Calculated properties

At the r2SCAN level, SnWO4 (Cc) shows a formation energy per atom of -2.02 eV per atom. When SnWO4 (phase not stated) is measured, the formation enthalpy is -1163 kJ/mol (298 K).
At the MACE-MPA-0 (machine-learned potential) level, HfSe4V (Pc, monoclinic) shows a lowest optical phonon frequency at Γ (imaginary shown as negative) of 48.92 1/cm.
At the HSE06 level, Ba3OSi (R-3c, rhombohedral) shows a formation energy per atom of -1.27 eV per atom.
According to WC, Li2TaNbO6 (R-3) has a calculated electronic band gap of 2.78 eV.